Computed values

Within r²SCAN, GaSi3C3N in Pm, #6 is found to have a Ga-projected ⟨ωph⟩ of 236 1/cm, a Si-projected ⟨ωph⟩ of 474 1/cm, a C-projected ⟨ωph⟩ of 726 1/cm and a N-projected ⟨ωph⟩ of 633 1/cm.

Within r2SCAN+rVV10 with HSE06 band edges, Fm-3m Ir(110) on Pnma YCuS2(001) (remark: this method failed a lab check: a barrier's change between two metals on one substrate) is found to have a ΦBn of 1.47 eV and a ΦBp of 1.18 eV.

LaY2Ir2PtZn3 in Amm2, #38 was studied in r²SCAN, where its elastic constant C11 equals 149 GPa, its elastic constant C12 equals 91.6 GPa, its elastic constant C13 equals 101 GPa, its elastic constant C22 equals 151 GPa, its elastic constant C23 equals 77.3 GPa and its elastic constant C33 equals 150 GPa.

Within r²SCAN, amorphous Co45Fe29B26 (remark: a learned potential made the glass) is found to have a gravimetric density of 7.795 g cm⁻³, a mean number of nearest neighbours of 12.125, an average bond length d_avg of 2.400 angstrom and a formation energy of -0.013 eV/atom.